In2S4Te (I4/m) / Boltzmann equation in r2SCAN+rVV10 / ratio of maximum to minimum directional lattice thermal conductivity at 300 K from the Boltzmann transport equation with the r2SCAN functional 1.14 / lattice thermal conductivity along the least conductive direction at 300 K (BTE, r2SCAN) 3.97 W/(m K) / average frequency-normalised phonon broadening at 300 K from r2SCAN including dispersion interactions 2.9 % / Tr(κ_L)/3 at 300 K from DFT (r2SCAN) and the Boltzmann transport equation 4.16 W/(m K)